When LiZnPSe4 (I-4) is calculated with r2SCAN+rVV10, the vibrational free energy F_vib at T = 50 K is 36 meV atom⁻¹, the vibrational free energy F_vib at T = 100 K is 32 meV atom⁻¹, the vibrational free energy F_vib at T = 200 K is 12 meV atom⁻¹, the vibrational free energy F_vib at T = 298 K is -18 meV atom⁻¹, the vibrational free energy F_vib at T = 600 K is -152 meV atom⁻¹ and the vibrational free energy F_vib at T = 1000 K is -387 meV atom⁻¹.
When Pb2Bi2Te5 (P-3m1) is calculated with r2SCAN+rVV10, the vibrational free energy F_vib at T = 50 K is 12 meV atom⁻¹, the vibrational free energy F_vib at T = 100 K is 2 meV atom⁻¹, the vibrational free energy F_vib at T = 200 K is -34 meV atom⁻¹, the vibrational free energy F_vib at T = 298 K is -83 meV atom⁻¹, the vibrational free energy F_vib at T = 600 K is -276 meV atom⁻¹ and the vibrational free energy F_vib at T = 1000 K is -592 meV atom⁻¹.
We ran r2SCAN+U on Mn2VSbO6 (P21/c) and found that its vibrational free energy F_vib at T = 50 K is 65 meV atom⁻¹, its vibrational free energy F_vib at T = 100 K is 64 meV atom⁻¹, its vibrational free energy F_vib at T = 200 K is 55 meV atom⁻¹, its vibrational free energy F_vib at T = 298 K is 39 meV atom⁻¹, its vibrational free energy F_vib at T = 600 K is -47 meV atom⁻¹ and its vibrational free energy F_vib at T = 1000 K is -216 meV atom⁻¹.
When MgCoTeO6 (P-31c) is calculated with r2SCAN+U, the vibrational free energy F_vib at T = 50 K is 78 meV atom⁻¹, the vibrational free energy F_vib at T = 100 K is 77 meV atom⁻¹, the vibrational free energy F_vib at T = 200 K is 71 meV atom⁻¹, the vibrational free energy F_vib at T = 298 K is 59 meV atom⁻¹, the vibrational free energy F_vib at T = 600 K is -12 meV atom⁻¹ and the vibrational free energy F_vib at T = 1000 K is -160 meV atom⁻¹.
We ran r2SCAN+rVV10 on InAl2Sb3 (Cc) and found that its vibrational free energy F_vib at T = 50 K is 31 meV atom⁻¹, its vibrational free energy F_vib at T = 100 K is 26 meV atom⁻¹, its vibrational free energy F_vib at T = 200 K is 4 meV atom⁻¹, its vibrational free energy F_vib at T = 298 K is -28 meV atom⁻¹, its vibrational free energy F_vib at T = 600 K is -170 meV atom⁻¹ and its vibrational free energy F_vib at T = 1000 K is -417 meV atom⁻¹.
When Sr2MnAs2 (Ibam) is calculated with r2SCAN+rVV10, the vibrational free energy F_vib at T = 50 K is 24 meV atom⁻¹, the vibrational free energy F_vib at T = 100 K is 19 meV atom⁻¹, the vibrational free energy F_vib at T = 200 K is -4 meV atom⁻¹, the vibrational free energy F_vib at T = 298 K is -39 meV atom⁻¹, the vibrational free energy F_vib at T = 600 K is -189 meV atom⁻¹ and the vibrational free energy F_vib at T = 1000 K is -448 meV atom⁻¹.
We ran r2SCAN meta-GGA on LiCu2BP2O8(OH)2 (C2/c) and found that its vibrational free energy F_vib at T = 50 K is 119 meV atom⁻¹, its vibrational free energy F_vib at T = 100 K is 118 meV atom⁻¹, its vibrational free energy F_vib at T = 200 K is 111 meV atom⁻¹, its vibrational free energy F_vib at T = 298 K is 99 meV atom⁻¹, its vibrational free energy F_vib at T = 600 K is 34 meV atom⁻¹ and its vibrational free energy F_vib at T = 1000 K is -102 meV atom⁻¹.
When BaMgP2O7 (P21/c) is calculated with r2SCAN meta-GGA, the vibrational free energy F_vib at T = 50 K is 89 meV atom⁻¹, the vibrational free energy F_vib at T = 100 K is 88 meV atom⁻¹, the vibrational free energy F_vib at T = 200 K is 79 meV atom⁻¹, the vibrational free energy F_vib at T = 298 K is 63 meV atom⁻¹, the vibrational free energy F_vib at T = 600 K is -15 meV atom⁻¹ and the vibrational free energy F_vib at T = 1000 K is -170 meV atom⁻¹.
We ran r2SCAN+rVV10 on Sr4PbI4 (C2/m) and found that its vibrational free energy F_vib at T = 50 K is 13 meV atom⁻¹, its vibrational free energy F_vib at T = 100 K is 3 meV atom⁻¹, its vibrational free energy F_vib at T = 200 K is -33 meV atom⁻¹, its vibrational free energy F_vib at T = 298 K is -81 meV atom⁻¹, its vibrational free energy F_vib at T = 600 K is -272 meV atom⁻¹ and its vibrational free energy F_vib at T = 1000 K is -586 meV atom⁻¹.
When BaSeS2 (P-421m) is calculated with r2SCAN+rVV10, the vibrational free energy F_vib at T = 50 K is 30 meV atom⁻¹, the vibrational free energy F_vib at T = 100 K is 25 meV atom⁻¹, the vibrational free energy F_vib at T = 200 K is 4 meV atom⁻¹, the vibrational free energy F_vib at T = 298 K is -29 meV atom⁻¹, the vibrational free energy F_vib at T = 600 K is -170 meV atom⁻¹ and the vibrational free energy F_vib at T = 1000 K is -417 meV atom⁻¹.
When Ba3SrRu2O9 (C2/c) is calculated with r2SCAN meta-GGA, the vibrational free energy F_vib at T = 50 K is 53 meV atom⁻¹, the vibrational free energy F_vib at T = 100 K is 50 meV atom⁻¹, the vibrational free energy F_vib at T = 200 K is 35 meV atom⁻¹, the vibrational free energy F_vib at T = 298 K is 12 meV atom⁻¹, the vibrational free energy F_vib at T = 600 K is -98 meV atom⁻¹ and the vibrational free energy F_vib at T = 1000 K is -301 meV atom⁻¹.
We ran r2SCAN+rVV10 on Bi3Te2S (P-3m1) and found that its vibrational free energy F_vib at T = 50 K is 16 meV atom⁻¹, its vibrational free energy F_vib at T = 100 K is 7 meV atom⁻¹, its vibrational free energy F_vib at T = 200 K is -26 meV atom⁻¹, its vibrational free energy F_vib at T = 298 K is -71 meV atom⁻¹, its vibrational free energy F_vib at T = 600 K is -253 meV atom⁻¹ and its vibrational free energy F_vib at T = 1000 K is -554 meV atom⁻¹.
When Ag2SnSiTe4 (Fmm2) is calculated with r2SCAN+rVV10, the vibrational free energy F_vib at T = 50 K is 20 meV atom⁻¹, the vibrational free energy F_vib at T = 100 K is 11 meV atom⁻¹, the vibrational free energy F_vib at T = 200 K is -21 meV atom⁻¹, the vibrational free energy F_vib at T = 298 K is -64 meV atom⁻¹, the vibrational free energy F_vib at T = 600 K is -240 meV atom⁻¹ and the vibrational free energy F_vib at T = 1000 K is -534 meV atom⁻¹.
When MgScGaO4 (Imma) is calculated with r2SCAN meta-GGA, the vibrational free energy F_vib at T = 50 K is 72 meV atom⁻¹, the vibrational free energy F_vib at T = 100 K is 72 meV atom⁻¹, the vibrational free energy F_vib at T = 200 K is 66 meV atom⁻¹, the vibrational free energy F_vib at T = 298 K is 53 meV atom⁻¹, the vibrational free energy F_vib at T = 600 K is -20 meV atom⁻¹ and the vibrational free energy F_vib at T = 1000 K is -172 meV atom⁻¹.
We ran r2SCAN+rVV10 on ordered In0.25Ga0.75Se (P63mc) and found that its vibrational free energy F_vib at T = 50 K is 28 meV atom⁻¹, its vibrational free energy F_vib at T = 100 K is 22 meV atom⁻¹, its vibrational free energy F_vib at T = 200 K is 0.0 meV atom⁻¹, its vibrational free energy F_vib at T = 298 K is -33 meV atom⁻¹, its vibrational free energy F_vib at T = 600 K is -179 meV atom⁻¹ and its vibrational free energy F_vib at T = 1000 K is -431 meV atom⁻¹.
When Ta4NiP (P4/mcc) is calculated with r2SCAN meta-GGA, the vibrational free energy F_vib at T = 50 K is 34 meV atom⁻¹, the vibrational free energy F_vib at T = 100 K is 31 meV atom⁻¹, the vibrational free energy F_vib at T = 200 K is 13 meV atom⁻¹, the vibrational free energy F_vib at T = 298 K is -15 meV atom⁻¹, the vibrational free energy F_vib at T = 600 K is -143 meV atom⁻¹ and the vibrational free energy F_vib at T = 1000 K is -373 meV atom⁻¹.
When Ba2(CO3)F2 (Pbcn) is calculated with r2SCAN meta-GGA, the vibrational free energy F_vib at T = 50 K is 70 meV atom⁻¹, the vibrational free energy F_vib at T = 100 K is 68 meV atom⁻¹, the vibrational free energy F_vib at T = 200 K is 53 meV atom⁻¹, the vibrational free energy F_vib at T = 298 K is 30 meV atom⁻¹, the vibrational free energy F_vib at T = 600 K is -76 meV atom⁻¹ and the vibrational free energy F_vib at T = 1000 K is -270 meV atom⁻¹.
We ran r2SCAN+U+rVV10 on CdI2-type titanium(II) chloride and found that its vibrational free energy F_vib at T = 50 K is 35 meV atom⁻¹, its vibrational free energy F_vib at T = 100 K is 32 meV atom⁻¹, its vibrational free energy F_vib at T = 200 K is 16 meV atom⁻¹, its vibrational free energy F_vib at T = 298 K is -11 meV atom⁻¹, its vibrational free energy F_vib at T = 600 K is -136 meV atom⁻¹ and its vibrational free energy F_vib at T = 1000 K is -360 meV atom⁻¹.
When Ca8P5Cl (I-4) is calculated with r2SCAN meta-GGA, the vibrational free energy F_vib at T = 50 K is 34 meV atom⁻¹, the vibrational free energy F_vib at T = 100 K is 31 meV atom⁻¹, the vibrational free energy F_vib at T = 200 K is 15 meV atom⁻¹, the vibrational free energy F_vib at T = 298 K is -12 meV atom⁻¹, the vibrational free energy F_vib at T = 600 K is -136 meV atom⁻¹ and the vibrational free energy F_vib at T = 1000 K is -361 meV atom⁻¹.
When stillwellite-type PrGeBO5 (P31) is calculated with r2SCAN meta-GGA, the vibrational free energy F_vib at T = 50 K is 87 meV atom⁻¹, the vibrational free energy F_vib at T = 100 K is 86 meV atom⁻¹, the vibrational free energy F_vib at T = 200 K is 78 meV atom⁻¹, the vibrational free energy F_vib at T = 298 K is 64 meV atom⁻¹, the vibrational free energy F_vib at T = 600 K is -11 meV atom⁻¹ and the vibrational free energy F_vib at T = 1000 K is -163 meV atom⁻¹.
We ran r2SCAN+U on SrCo4O8 (C2/m) and found that its vibrational free energy F_vib at T = 50 K is 80 meV atom⁻¹, its vibrational free energy F_vib at T = 100 K is 79 meV atom⁻¹, its vibrational free energy F_vib at T = 200 K is 73 meV atom⁻¹, its vibrational free energy F_vib at T = 298 K is 61 meV atom⁻¹, its vibrational free energy F_vib at T = 600 K is -9 meV atom⁻¹ and its vibrational free energy F_vib at T = 1000 K is -156 meV atom⁻¹.
When Sc3SnC (Pm-3m) is calculated with r2SCAN meta-GGA, the vibrational free energy F_vib at T = 50 K is 47 meV atom⁻¹, the vibrational free energy F_vib at T = 100 K is 45 meV atom⁻¹, the vibrational free energy F_vib at T = 200 K is 32 meV atom⁻¹, the vibrational free energy F_vib at T = 298 K is 10 meV atom⁻¹, the vibrational free energy F_vib at T = 600 K is -97 meV atom⁻¹ and the vibrational free energy F_vib at T = 1000 K is -297 meV atom⁻¹.
We ran r2SCAN meta-GGA on ullmannite-type PdSbS and found that its vibrational free energy F_vib at T = 50 K is 30 meV atom⁻¹, its vibrational free energy F_vib at T = 100 K is 26 meV atom⁻¹, its vibrational free energy F_vib at T = 200 K is 7 meV atom⁻¹, its vibrational free energy F_vib at T = 298 K is -23 meV atom⁻¹, its vibrational free energy F_vib at T = 600 K is -158 meV atom⁻¹ and its vibrational free energy F_vib at T = 1000 K is -397 meV atom⁻¹.
When SrHPO3·H2O (P21/c) is calculated with r2SCAN+rVV10, the vibrational free energy F_vib at T = 50 K is 151 meV atom⁻¹, the vibrational free energy F_vib at T = 100 K is 150 meV atom⁻¹, the vibrational free energy F_vib at T = 200 K is 141 meV atom⁻¹, the vibrational free energy F_vib at T = 298 K is 127 meV atom⁻¹, the vibrational free energy F_vib at T = 600 K is 58 meV atom⁻¹ and the vibrational free energy F_vib at T = 1000 K is -79 meV atom⁻¹.
We ran r2SCAN+rVV10 on aluminium antimonide and found that its vibrational free energy F_vib at T = 50 K is 36 meV atom⁻¹, its vibrational free energy F_vib at T = 100 K is 32 meV atom⁻¹, its vibrational free energy F_vib at T = 200 K is 14 meV atom⁻¹, its vibrational free energy F_vib at T = 298 K is -15 meV atom⁻¹, its vibrational free energy F_vib at T = 600 K is -144 meV atom⁻¹ and its vibrational free energy F_vib at T = 1000 K is -375 meV atom⁻¹.